{"formula": "MnPS3", "sg": "C2/m", "xc": "LDA", "cell volume V [Å³]": 332.4, "number of atoms in the cell": 20}
{"formula": "cubic CoPSe", "sg": "P213", "xc": "LDA", "cell volume V (Z = 4) [Å³]": 164.5, "volume per atom [Å³]": 13.71}
{"formula": "rhombohedral Ag4Al", "sg": "R-3m", "xc": "PBEsol", "cell volume V (hexagonal axes) [Å³]": 246.4, "number of formula units Z": 3, "volume per atom [Å³]": 16.43}
{"formula": "hexagonal CaZn3Al2", "sg": "P63/mmc", "xc": "r2SCAN", "cell volume V (36 atoms) [Å³]": 648.0, "volume per atom [Å³]": 18.00}
{"formula": "tetragonal B4P2AsSb", "sg": "P-4m2", "xc": "LDA", "cell volume V [Å³]": 105.3, "number of formula units Z": 1}
{"formula": "hexagonal AlN", "sg": "P-6m2", "xc": "rSCAN", "cell volume V [Å³]": 17.57, "number of formula units Z": 1, "volume per atom [Å³]": 8.783}
{"formula": "post-perovskite CaRhO3", "xc": "r2SCAN", "cell volume V (Z = 4) [Å³]": 223.0}
{"formula": "cubic ScPb2TaO6", "sg": "Fm-3m", "xc": "SevenNet-l3i5 (machine-learned potential)", "cell volume V [Å³]": 552.4, "number of atoms in the cell": 40}
{"formula": "Ba2Al6S11", "sg": "P1", "xc": "r2SCAN", "cell volume V (Z = 1) [Å³]": 448.6, "volume per atom [Å³]": 23.61}
{"formula": "rhombohedral Cs6TlPb8", "sg": "R-3", "xc": "r2SCAN", "cell volume V (hexagonal axes, Z = 3) [Å³]": 2275}
{"formula": "hexagonal Ni3CuSn2", "sg": "P6/mmm", "xc": "r2SCAN", "cell volume V [Å³]": 95.23, "number of formula units Z": 1}
{"formula": "tetragonal Li2CdI4", "sg": "I-42m", "xc": "HSE06", "cell volume V (Z = 2) [Å³]": 535.0}
{"formula": "Na2ZrF6", "sg": "P-31m", "xc": "r2SCAN", "cell volume V (Z = 1) [Å³]": 124.9}
{"formula": "trigonal TaSnSSe3", "sg": "P3m1", "xc": "r2SCAN+D3(BJ)", "cell volume V [Å³]": 137.8, "number of formula units Z": 1}
{"formula": "monoclinic Mg2AlSn", "sg": "P21/m", "xc": "r2SCAN", "cell volume V [Å³]": 186.1, "number of formula units Z": 2}
{"formula": "Fe6Pt5Ni", "sg": "Immm", "xc": "r2SCAN", "cell volume V (24 atoms) [Å³]": 324.3, "volume per atom [Å³]": 13.51}